{"compound": "KNpS3", "space_group": "Pm-3m", "method": "r2SCAN+rVV10", "calculated band gap including spin-orbit coupling [eV]": 0.00}
{"compound": "CaHg3", "space_group": "P6_3/mmc", "experimental value": "band gap 0 eV (hP8 (Ni3Sn type), a metal, no gap)", "method": "DFT (r2SCAN)", "calculated band gap including spin-orbit coupling [eV]": 0.00}
{"compound": "Zr4W2Ga3C3", "space_group": "C2/c", "method": "DFT (r2SCAN)", "calculated band gap including spin-orbit coupling [eV]": 0.00}
{"compound": "PdPuRbTe3", "space_group": "P2_1/m", "method": "r2SCAN+rVV10", "calculated band gap including spin-orbit coupling [eV]": 0.00}
{"compound": "Fe2Pd4Pt3", "space_group": "C2/m", "method": "DFT (r2SCAN)", "calculated band gap including spin-orbit coupling [eV]": 0.00}
{"compound": "Au3GeLa4", "space_group": "Pmm2", "method": "DFT (r2SCAN)", "calculated band gap including spin-orbit coupling [eV]": 0.00}
{"compound": "AuGa14InO24", "space_group": "P1", "method": "r2SCANh", "calculated band gap including spin-orbit coupling [eV]": 2.28, "ρ_calc [g cm⁻³]": 6.37, "decomposition energy ΔE_d (compound minus competing phases) [meV/atom]": 51}
{"compound": "pyrite-type lead(IV) oxide", "experimental value": "PbO2 (β, P42/mnm): optical gap 1.7 eV", "method": "DFT (r2SCAN)", "calculated band gap including spin-orbit coupling [eV]": 0.00}
{"compound": "Sr4AgAu2", "space_group": "Cm", "method": "DFT (r2SCAN)", "calculated band gap including spin-orbit coupling [eV]": 0.00}
{"compound": "MnRhIrPt", "space_group": "Pmmm", "method": "DFT (r2SCAN)", "calculated band gap including spin-orbit coupling [eV]": 0.00}
{"compound": "Mo5NbW4", "space_group": "P4/mmm", "method": "DFT (r2SCAN)", "calculated band gap including spin-orbit coupling [eV]": 0.00}
{"compound": "Ba3Ca2Mo2O12Sr", "space_group": "P-4m2", "method": "hybrid DFT (HSE06)", "calculated band gap including spin-orbit coupling [eV]": 3.43}
{"compound": "FeOTe", "space_group": "Pmma", "method": "r2SCAN+rVV10", "calculated band gap including spin-orbit coupling [eV]": 0.00}
{"compound": "ZnSi0.25Ge0.75P2", "space_group": "I-42d", "system": "randomly substituted solid solution", "method": "hybrid DFT (HSE06)", "calculated band gap including spin-orbit coupling [eV]": 1.91, "calculated direct band gap [eV]": 2.02, "calculated bowing constant of the band gap [eV]": 0.09}
{"compound": "Ca2Ge0.25Si0.75O4", "space_group": "Pnma", "system": "randomly substituted solid solution", "method": "hybrid DFT (HSE06)", "calculated band gap including spin-orbit coupling [eV]": 5.76, "calculated direct band gap [eV]": 5.94, "calculated bowing constant of the band gap [eV]": 0.29}
{"compound": "AlIrO8Sr4", "space_group": "P2_1/c", "method": "DFT (r2SCAN)", "calculated band gap including spin-orbit coupling [eV]": 0.00}